Simulation summary

| Compound | Symmetry | Case | Method | Result |
|---|---|---|---|---|
| Pb₀.₇₃₃Ag₀.₂₆₇Se | Fm3̄m, No. 225 | random alloy | r2SCAN+rVV10 | average nearest-neighbor distance d(Pb–Se) 3.02 angstrom; average nearest-neighbor distance d(Ag–Se) 2.89 angstrom |
| (Ga₀.₆₂₅B₀.₃₇₅)₂Se₃ | Cc, No. 9 | random alloy | r²SCAN | average nearest-neighbor distance d(Ga–Se) 2.42 angstrom; average nearest-neighbor distance d(B–Se) 2.11 angstrom |
| La₃NiRh₃Ge₄ | Immm, No. 71 | random alloy | r²SCAN | average nearest-neighbor distance d(Ni–Ge) 2.39 angstrom; average nearest-neighbor distance d(Rh–Ge) 2.49 angstrom |
| Cu₂HgSiSe₃.₅₈₃S₀.₄₁₇ | Pmn2₁, No. 31 | random alloy | r²SCAN | average nearest-neighbor distance d(Cu–Se) 2.42 angstrom; average nearest-neighbor distance d(Cu–S) 2.28 angstrom; average nearest-neighbor distance d(Hg–Se) 2.68 angstrom; average nearest-neighbor distance d(Hg–S) 2.66 angstrom; average nearest-neighbor distance d(Si–Se) 2.30 angstrom; average nearest-neighbor distance d(Si–S) 2.16 angstrom |
| Ir₀.₇₄₆Rh₀.₂₅₄ | Fm3̄m, No. 225 | random alloy | r²SCAN | average Ir–Ir nearest-neighbor distance 2.71 angstrom; average nearest-neighbor distance d(Ir–Rh) 2.71 angstrom; average Rh–Rh nearest-neighbor distance 2.71 angstrom |
| Ca₀.₇₅Sr₀.₂₅Rh₂Ge₂ | I4/mmm, No. 139 | random alloy | r²SCAN | average nearest-neighbor distance d(Ca–Rh) 3.34 angstrom; average nearest-neighbor distance d(Ca–Ge) 3.23 angstrom; average nearest-neighbor distance d(Sr–Rh) 3.37 angstrom; average nearest-neighbor distance d(Sr–Ge) 3.25 angstrom |
| W(Te₀.₂₅Se₀.₇₅)₂ | P6₃/mmc, No. 194 | random alloy | r2SCAN+rVV10 | average nearest-neighbor distance d(W–Te) 2.71 angstrom; average nearest-neighbor distance d(W–Se) 2.54 angstrom |
| Ge0.867Mg0.133Te | R3m | random alloy | r2SCAN+rVV10 | average nearest-neighbor distance d(Ge–Te) 3.01 angstrom; average nearest-neighbor distance d(Mg–Te) 2.99 angstrom |
| Ti₀.₉₅Zr₀.₀₅O₂ | Pbca, No. 61 | random alloy | r²SCAN | average nearest-neighbor distance d(Ti–O) 1.96 angstrom; average nearest-neighbor distance d(Zr–O) 2.07 angstrom |
| Pb₀.₇₅Cr₀.₂₅S | Fm3̄m, No. 225 | random alloy | r2SCAN+rVV10 | average nearest-neighbor distance d(Pb–S) 2.98 angstrom; average nearest-neighbor distance d(Cr–S) 2.68 angstrom |
| Ni₃Si₀.₅Fe₀.₅ | Pm3̄m, No. 221 | random alloy | r²SCAN | average nearest-neighbor distance d(Ni–Si) 2.46 angstrom; average nearest-neighbor distance d(Ni–Fe) 2.48 angstrom |